At the MACE-MPA-0 (machine-learned potential) level, CCdN2 (R-3m, no. 166) shows a volume of the unit cell (hexagonal axes, Z = 3) of 165.0 Å³.
According to DFT (r2SCAN), In2N3Zr5 (R-3m, no. 166) has a unit cell volume (hexagonal axes) of 490.6 Å³, a number of formula units Z of 3 and a volume per atom of 16.35 Å³.
According to DFT (r2SCAN), KHgF2 (I4/mmm) has a volume of the conventional unit cell of 290.4 Å³ and a number of atoms in the cell of 16.
At the PET-OMAD-S (machine-learned potential) level, ordered Hf0.5Zr0.5IrAs (P-4m2, no. 115) shows a volume of the conventional unit cell (6 atoms) of 113.0 Å³.
At the hybrid DFT (HSE06) level, AlAsGa3N3 (P3m1, no. 156) shows a unit cell volume of 109.2 Å³ and a number of formula units Z of 1.
According to DFT (r2SCAN), Hf2ZrTiO8 (I-42m) has a cell volume of 261.3 Å³ and a number of formula units Z of 2.
According to DFT-LDA, rock-salt BrTl (Fm-3m, no. 225) has a unit cell volume (Z = 4) of 264.7 Å³.
According to PET-OMAD-S (machine-learned potential), NbS2 (P4_2/mnm, no. 136) has a cell volume (6 atoms) of 117.6 Å³ and a volume per atom of 19.60 Å³.